First-principles data

Crystal & Space group & System & Theory & avg. in-plane stress (+ = tension) [GPa] \\
\hline
WSe3 & Pm-3m & +1.6% biaxial strain in the (001) plane & DFT (r2SCAN) & 2.501 \\